Crystal, Symmetry, Theory, Result
Sr2PdHfO6, P21/c, r2SCAN meta-GGA, one-dimensional r.m.s. amplitude of vibration of strontium atoms at 298 K 0.083 Å; one-dimensional r.m.s. amplitude of vibration of palladium atoms at 298 K 0.047 Å; one-dimensional r.m.s. amplitude of vibration of hafnium atoms at 298 K 0.054 Å; one-dimensional r.m.s. amplitude of vibration of oxygen atoms at 298 K 0.087 Å
Y2WO6, P42/mnm, r2SCAN meta-GGA, one-dimensional r.m.s. amplitude of vibration of yttrium atoms at 298 K 0.081 Å; one-dimensional r.m.s. amplitude of vibration of tungsten atoms at 298 K 0.059 Å; one-dimensional r.m.s. amplitude of vibration of oxygen atoms at 298 K 0.089 Å
YPt2Sn, P63/mmc, r2SCAN meta-GGA, one-dimensional r.m.s. amplitude of vibration of yttrium atoms at 298 K 0.075 Å; one-dimensional r.m.s. amplitude of vibration of platinum atoms at 298 K 0.079 Å; one-dimensional r.m.s. amplitude of vibration of tin atoms at 298 K 0.080 Å
Na3BeAlSi2O8, P21212, r2SCAN meta-GGA, one-dimensional r.m.s. amplitude of vibration of sodium atoms at 298 K 0.112 Å; one-dimensional r.m.s. amplitude of vibration of beryllium atoms at 298 K 0.079 Å; one-dimensional r.m.s. amplitude of vibration of aluminum atoms at 298 K 0.071 Å; one-dimensional r.m.s. amplitude of vibration of silicon atoms at 298 K 0.068 Å; one-dimensional r.m.s. amplitude of vibration of oxygen atoms at 298 K 0.091 Å